LiCuB2Se4 (Pc, No. 7) by HSE06 → magnetic moment 0.00 Bohr magnetons per atom
Ca3Zr2TiO9 (P2_1/c, No. 14) by r2SCAN → magnetic moment 0.00 Bohr magnetons per atom
TlVO3 (Pbcm, No. 57) by HSE06+D3 → magnetic moment 0.00 Bohr magnetons per atom
ZnFe2O4 (P4_122, No. 91) by r²SCAN+U → magnetic moment 0.00 Bohr magnetons per atom
RuFe2 (Fmmm, No. 69) by PBE → magnetic moment 1.92 Bohr magnetons per atom
Mg2Al2SbSe5 (P-3m1) by r²SCAN+rVV10 → magnetic moment 0.00 Bohr magnetons per atom
Cs3Ag2Ge2Cl9 (Cm, No. 8) by r2SCAN → magnetic moment 0.00 Bohr magnetons per atom
ScNiIrGa4 (P4/mmm, No. 123) by r2SCAN → magnetic moment 0.00 Bohr magnetons per atom
ScSI (P63mc) by PBE → magnetic moment 0.00 Bohr magnetons per atom
KCrBr3 (P21/c) by r2SCAN → magnetic moment 0.00 Bohr magnetons per atom
Ba2Zn3In (Cm, No. 8) by r2SCAN → magnetic moment 0.00 Bohr magnetons per atom
PbI2 (P-62m, No. 189) by PBE → magnetic moment 0.00 Bohr magnetons per atom
LiTiPtIn (F-43m) by r2SCAN → magnetic moment 0.00 Bohr magnetons per atom
ThMn2SiAs4 (I-42m) by r2SCAN → magnetic moment 0.00 Bohr magnetons per atom
Ra2LaPaO6 (C2/m) by r2SCAN → magnetic moment 0.00 Bohr magnetons per atom
NaRaSF (P4/nmm) by r2SCAN → magnetic moment 0.00 Bohr magnetons per atom
NaTlSe (Pnma, No. 62) by r2SCAN → magnetic moment 0.00 Bohr magnetons per atom
K6Ni2O7 (P-1, No. 2) by r2SCAN → magnetic moment 0.00 Bohr magnetons per atom
BOF (P4_2/m, No. 84) by r²SCAN+rVV10 → magnetic moment 0.00 Bohr magnetons per atom
KAg(CO3)F (Ima2) by r2SCAN → magnetic moment 0.00 Bohr magnetons per atom
MgIr2O6 (C2/m, No. 12) by r2SCAN → magnetic moment 0.00 Bohr magnetons per atom
ZrGeF6 (Fm-3m) by HSE06 → magnetic moment 0.00 Bohr magnetons per atom
ZnGeS2 (Pnma, No. 62) by r2SCAN → magnetic moment 0.00 Bohr magnetons per atom
Ti3IrBe3Si2 (P-62m, No. 189) by r2SCAN → magnetic moment 0.06 Bohr magnetons per atom